Computed values

r²SCAN+rVV10 gives R-3m Ti5Al2C3(0001) on P63/mmc Ti2AlC(0001) a work of separation of 4.71 J/m², a shortest distance across of 2.86 Å and a contact potential of -0.455 eV.
r²SCAN+rVV10 gives Pna21 CdP2(110) with a F-43m BeSe(110) overlayer, coincidence cell 2 a work of separation of 0.501 J/m², a shortest distance across of 2.15 Å and an interface dipole of 0.308 eV.
Meep, on r²SCAN predicts that Mg8Au6Al [R-3, rhombohedral] has a contrast of the mask's dense lines of 94.8 % and a mask's difference in best focus between two pitches of 17.3 nm.
HSE06+D3 gives lead diselenide [P-3m1, trigonal] a density of 8.26 g/cm³ and an energy above competing phases of 316 meV/atom.
DFT (r2SCAN) gives Cd2Ge7O16 [P-4b2, tetragonal] a computed band gap of 3.12 eV.
DFT (LDA) predicts that Cu6S2Se [I4/mmm, tetragonal] has a volume of 14.0 Å³/atom.
DFT (r2SCAN) gives La3Si3Sb [C2/m, monoclinic] a volume of 27.2 Å³/atom.
r²SCAN+rVV10 predicts that P4/mmm CoPt(101) with a Fd-3m YIr2(111) overlayer has a work of separation of 3.78 J/m², a shortest distance across of 2.50 Å and a contact potential of -1.60 eV.